DFT results

Task: estimate the vdW-DF2 result for MnCoZn4 (space group P4/mmm) (remark: another spin order may be lower).
Answer: net moment per formula unit 2.40 μB

Task: estimate the HSE06 hybrid DFT result for orthorhombic Co6Ga5Ge (space group Cmmm, no. 65) (remark: other calculations of this phase find no net moment).
Answer: total spin moment per formula unit 4.75 μB

Q: What does r2SCAN+rVV10 give for rhombohedral YMg2InTe4 (space group R3m, no. 160)?
A: The total magnetic moment is 0.00 μB per formula unit.

Task: estimate the r2SCAN meta-GGA result for kesterite Cu2ZnSnSe4 (space group I-4).
Answer: net magnetic moment 0.00 μB per formula unit